| formula | space group | functional | remark | result |
|---|---|---|---|---|
| VFe4Pd | F-43m | DFT-r2SCAN | - | unit cell volume (Z = 4) 310.1 Å³; volume per atom 12.92 Å³ |
| hexagonal Ir₁₀CuPd | #187 | DFT-PBEsol | - | unit cell volume 167.7 Å³; number of atoms in the cell 12 |
| AuCu2I3 | P3m1 | PBE+D4 | - | unit cell volume (12 atoms) 349.3 Å³ |
| Zr2PtGe | P21/m | MACE-MPA-0 (machine-learned potential) | - | unit cell volume (Z = 2) 157.5 Å³ |
| tetragonal GdMn₂Si₂ | #139 | DFT-PBEsol | - | unit cell volume (10 atoms) 152.7 Å³ |
| monoclinic Y₄RhCl₅ | #12 | r²SCAN+rVV10 | - | unit cell volume (Z = 2) 537.4 Å³; volume per atom 26.87 Å³ |
| monoclinic WGaS₄ | #12 | DFT-r2SCAN | - | unit cell volume 463.1 Å³; number of formula units Z 4 |
| triclinic Ni₂Pd₁₃ | #2 | DFT-r2SCAN | - | unit cell volume 217.9 Å³; number of atoms in the cell 15 |
| chalcopyrite cadmium silicon arsenide | #122 | PET-MAD-S 1.6+D3(BJ) (machine-learned potential) | - | unit cell volume (16 atoms) 377.0 Å³ |
| monoclinic VH₄O₂Cl₂ | #12 | DFT-HSE06 | not the ground state | unit cell volume 244.9 Å³; number of formula units Z 2; volume per atom 13.61 Å³ |
| monoclinic FePdNi | #12 | mBEEF | - | unit cell volume (Z = 4) 150.5 Å³; volume per atom 12.54 Å³ |
| trigonal ScHf₃O₂S₂ | #156 | DFT-PBEsol | - | unit cell volume (Z = 1) 110.5 Å³ |
| orthorhombic NiAg₂Al₅ | #25 | EAM (force field) | doubtful: it relaxed to a cell whose proportions differ from the given one's by over 8% | unit cell volume 128.8 Å³; number of formula units Z 1 |
| rhombohedral B₅P₃Sb₂ | #160 | DFT-HSE06 | - | unit cell volume (hexagonal axes) 421.0 Å³; number of formula units Z 3 |
| monoclinic V₂Fe₂C₃ | #12 | DFT-r2SCAN | - | unit cell volume (14 atoms) 131.7 Å³; volume per atom 9.410 Å³ |
| monoclinic WMoRuCo₅ | #5 | DFT-r2SCAN | - | unit cell volume 562.5 Å³; number of atoms in the cell 48 |